Computed values

When Fe4MoNb in F-43m is calculated with r2SCAN meta-GGA, the mean Bader basin volume (Nb) is 14.2 Å³, the mean Bader basin volume (Mo) is 16.6 Å³ and the mean Bader basin volume (Fe) is 12.3 Å³.
When Ag2Mg4Ba3 in C2/m is calculated with r2SCAN meta-GGA, the mean Bader basin volume (Ba) is 34.4 Å³, the mean Bader basin volume (Mg) is 26.9 Å³ and the mean Bader basin volume (Ag) is 46.7 Å³.
We ran r²SCAN+rVV10 on ZrF in R-3m and found that its mean Bader basin volume (Zr) is 18.7 Å³ and its mean Bader basin volume (F) is 13.9 Å³.
We ran r2SCAN meta-GGA on Ir2Sr2Si2B in C2/m and found that its mean Bader basin volume (Sr) is 18.8 Å³, its mean Bader basin volume (Ir) is 27.1 Å³, its mean Bader basin volume (Si) is 19.9 Å³ and its mean Bader basin volume (B) is 11.3 Å³.